Computed values

Compound  Symmetry  Method  Result
monoclinic Mn4 Mo1 V1  C2, monoclinic  r2SCAN  field gradient Vzz (V) 1.21 ×10²¹ V/m²; field gradient's asymmetry (V) 0.86; quadrupole coupling size (V) 1.53 MHz; highest NQR line (V) 0.301 MHz; field gradient Vzz (Mo) 1.77 ×10²¹ V/m²; field gradient's asymmetry (Mo) 0.75
MnNiIr2  I4/mmm  r2SCAN  field gradient Vzz (Mn) -1.57 ×10²¹ V/m²; field gradient's asymmetry (Mn) 0.00; quadrupole coupling size (Mn) 12.6 MHz; highest NQR line (Mn) 3.77 MHz; field gradient Vzz (Ni) 0.83 ×10²¹ V/m²; field gradient's asymmetry (Ni) 0.00
rhombohedral Ca1 La2 Pt9  R-3m, rhombohedral  r2SCAN  field gradient Vzz (Ca) 4.13 ×10²¹ V/m²; field gradient's asymmetry (Ca) 0.00; quadrupole coupling size (Ca) 4.08 MHz; highest NQR line (Ca) 0.874 MHz; field gradient Vzz (La) 1.51 ×10²¹ V/m²; field gradient's asymmetry (La) 0.00
tetragonal Ag2 Cd1 Ge1 O4  I-4, tetragonal  r2SCAN  field gradient Vzz (O) 6.39 ×10²¹ V/m²; field gradient's asymmetry (O) 0.78; quadrupole coupling size (O) 3.95 MHz; highest NQR line (O) 1.08 MHz
tetragonal La2 Mg3 Sc1  P4/mmm, tetragonal  r2SCAN  field gradient Vzz (La) -10.5 ×10²¹ V/m²; field gradient's asymmetry (La) 0.00; quadrupole coupling size (La) 52.1 MHz; highest NQR line (La) 11.2 MHz; field gradient Vzz (Sc) 1.19 ×10²¹ V/m²; field gradient's asymmetry (Sc) 0.00
rhombohedral F6 In2 Sc1 Tl1  R-3, rhombohedral  r2SCAN  field gradient Vzz (In) -9.01 ×10²¹ V/m²; field gradient's asymmetry (In) 0.00; quadrupole coupling size (In) 168 MHz; highest NQR line (In) 28.0 MHz; field gradient Vzz (F) -2.37 ×10²¹ V/m²; field gradient's asymmetry (F) 0.20
trigonal C1 Y4  P-3m1, trigonal  r2SCAN  field gradient Vzz (C) 0.51 ×10²¹ V/m²; field gradient's asymmetry (C) 0.00
C10H14Cl2CoN2O2  P-1  r2SCAN+rVV10  field gradient Vzz (N) -6.71 ×10²¹ V/m²; field gradient's asymmetry (N) 0.18; quadrupole coupling size (N) 3.32 MHz; highest NQR line (N) 2.64 MHz; field gradient Vzz (Co) -11.6 ×10²¹ V/m²; field gradient's asymmetry (Co) 0.63
monoclinic K2 Np1 S6 Y2  C2/m, monoclinic  r2SCAN+rVV10  field gradient Vzz (K) -1.58 ×10²¹ V/m²; field gradient's asymmetry (K) 0.07; quadrupole coupling size (K) 2.30 MHz; highest NQR line (K) 1.15 MHz; field gradient Vzz (Y) 2.48 ×10²¹ V/m²; field gradient's asymmetry (Y) 0.18
orthorhombic Co2 Ge7 Sc3  Cmmm, orthorhombic  r2SCAN  field gradient Vzz (Co) -0.98 ×10²¹ V/m²; field gradient's asymmetry (Co) 0.58; quadrupole coupling size (Co) 9.95 MHz; highest NQR line (Co) 2.06 MHz
La12Fe6In  Im-3  r2SCAN  field gradient Vzz (In) 1.63 ×10²¹ V/m²; field gradient's asymmetry (In) 0.26; quadrupole coupling size (In) 30.5 MHz; highest NQR line (In) 5.05 MHz
orthorhombic Al3 Co1 V12  Pmmm, orthorhombic  r2SCAN  field gradient Vzz (Co) -0.93 ×10²¹ V/m²; field gradient's asymmetry (Co) 0.74; quadrupole coupling size (Co) 9.46 MHz; highest NQR line (Co) 1.91 MHz